Within HSE06, FeTaTe₄ (space group No. 31) is found to have a calculated band gap of 0.00 eV. Within r²SCAN+rVV10, C₃H₉Cl₃N₂Si (space group No. 14) is found to have a calculated band gap of 4.75 eV.